Calculated properties

rock-salt barium monotelluride(210) surface (Fm-3m), terminated by half a plane of BaTe, with BaTe beneath | r2SCAN+rVV10 | surface energy γ 0.57 J/m²
Au(111) (Fm-3m)/SrZnO<sub>2</sub>(001) (Pnma) interface | r2SCAN+rVV10 | minimum interfacial distance 2.33 Å | interface dipole (ID) 1.09 eV
La<sub>3</sub>MnGaSe<sub>7</sub> (P6<sub>3</sub>) | r2SCAN+rVV10 | F<sub>vib</sub>(50 K) 24 meV per atom | F<sub>vib</sub>(100 K) 18 meV per atom | F<sub>vib</sub>(200 K) -6 meV per atom | F<sub>vib</sub>(298 K) -41 meV per atom | F<sub>vib</sub>(600 K) -194 meV per atom | F<sub>vib</sub>(1000 K) -456 meV per atom
HgHfGeO<sub>5</sub> (C2/c) | DFT (r2SCAN) | Hg 5d PDOS per atom integrated over occupied states 9.9 | occupied Hg 5d band center relative to the valence band maximum -4.75 eV | Hf 5d PDOS per atom integrated over occupied states 1.7 | occupied Hf 5d band center relative to the valence band maximum -3.23 eV | Ge 4s PDOS per atom integrated over occupied states 0.5 | occupied Ge 4s band center relative to the valence band maximum -6.98 eV